Simulation summary

Ba6Mg7H26 in Immm | r2SCAN | electron mass parallel to the a-axis 0.64 mₑ | electron effective mass along b 1.2 mₑ | electron effective mass along [001] 1.4 mₑ
Hf₂Mg₂BaO₇ in I4/mmm, tetragonal | r2SCAN | m_e* (∥ ab) 0.39 mₑ | electron effective mass along [001] 6.3 mₑ
NpHgCsTe₃ in Cmcm, orthorhombic | r2SCAN+rVV10 | electron mass parallel to the a-axis 0.22 mₑ | electron effective mass along [001] 0.38 mₑ | electron effective mass along b 0.82 mₑ
UMg₃Y₂N₆ in C2/m, monoclinic | r2SCAN | electron effective mass along b 5.0 mₑ | electron effective mass along a direction 6° from [101̄] 6.1 mₑ | electron effective mass along a direction 3° from [101] 7.1 mₑ